crystal & symmetry & case & functional & remark & result \\
\hline
LaY4 & I4/m & - & r²SCAN & - & largest sphere-integrated spin magnetic moment 0.19 μB \\
Na$_3$CoO$_3$ & P$\bar{1}$ & - & r²SCAN+U & - & B$_0$ 57 GPa \\
Ti$_2$TaPt$_3$ & Imma & niobium on the titanium site (Nb$_\text{Ti}$) (next to 8 Pt, 2 Ta and 2 Ti), 1 in every 12 substituted & HSE & - & energy of substitution 0.45 eV \\
orthorhombic BaSrZnP2 & Cmc21 & - & r²SCAN+rVV10 shifted to the HSE06 gap & - & a-axis refractive index at 589 nm 3.49; refractive index at 589 nm for light polarized along b 3.52; index of refraction along c at a wavelength of 589 nm 3.42 \\
YAgO$_2$ & P6$_3$/mmc & absolute temperature 600 K & r²SCAN & - & cubic force at classical thermal amplitudes (% of harmonic) 27; percent 4-phonon contribution to τ⁻¹ of heat-carrying phonons 26; coherence contribution to lattice thermal conductivity in percent 3 \\
TiPt$_2$Se$_5$Te & Cm & fixed ZrPt$_2$Se$_5$Te cell & PBEsol+DMFT & - & computed band gap E$_g$ 0.30 eV \\
Co$_2$GeTe$_5$ & Pnnm & spin polarization neglected & r²SCAN+rVV10 & - & volume 23.7 Å³/atom \\
KMg$_4$PAs$_2$ & P4/mmm & - & r²SCAN & - & volume 24.7 Å³/atom \\
BaMgIrGa2 & P4/mmm & - & r²SCAN & - & CIE L* 72; a* 0.00; CIELAB b* -3; C* (CIELAB color) 3 \\
monoclinic RbK3Zn2Se4 & Cm, monoclinic & - & GGA-PBEsol & without LO-TO splitting & highest optical phonon frequency at Γ 223 cm⁻¹ \\
La$_3$Ge$_3$Si$_2$ & Cmcm & - & r²SCAN & - & ε″ (interband, 3 eV) 13; ε″ (interband, 5 eV) 8.4 \\
Li$_3$Tl$_2$NiO$_6$ & C2/m & - & r²SCAN+U & - & hull distance 68 meV/atom; volumetric mass density 7.48 g/cm³; formation enthalpy with spin-orbit coupling -1.323 eV per atom \\